Calculated properties

- MnNi$_2$ in Immm: r2SCAN incompressibility 166 GPa
- SrCa$_2$Zn$_3$ in P4/mmm: r2SCAN spectral position of the reflectivity minimum 690 nm, reflectance at the dip 52 %